TiV2B2C (Cmmm, No. 65) | DFT-r2SCAN | total magnetic moment per atom: 0.00 μB/atom
Mg3SbN (Pm-3m, No. 221) | DD-r2SCANH with spin-orbit coupling | offset of the lowest direct gap above the band gap computed with DD-r²SCANH: 0.12 eV
titanium dioxide (TiO2) (P6222, No. 180), +1% isotropic strain within the (10-10) plane | DFT-PBE | total (electronic + ionic) dielectric constant: 8.7 [experimental value: unstrained TiO2 (rutile, P42/mnm): static permittivity = 100 (298 K)]
Fe2SeS3 (P21, No. 4) | DFT-HSE06 | computed Eg^dir: 1.87 eV